hexagonal Ni3AsTe2(0001) surface [P6_3/mmc, no. 194], slab: large by r²SCAN → DFT-r2SCAN adsorption energy of atomic oxygen 1.69 eV, OH adsorption energy (r2SCAN) 1.12 eV, r²SCAN adsorption energy difference ΔE_O − ΔE_OH 0.57 eV